Simulation summary

r2SCAN+rVV10 gives Tb₆IrBr₁₀ [P1̄] a compression modulus of 22 GPa.
DFT (r2SCAN) predicts that BaMg₂GaSi [I4mm] has a compression modulus of 47 GPa.